r2SCAN+U+rVV10 gives CuNpCl6 in C2/m a volume of the conventional unit cell of 410.7 Å³, a number of atoms in the cell of 16 and a volume per atom of 25.67 Å³.
hybrid DFT (HSE06) predicts that InSn in P-1 has a cell volume V of 53.98 Å³ and a number of formula units Z of 1.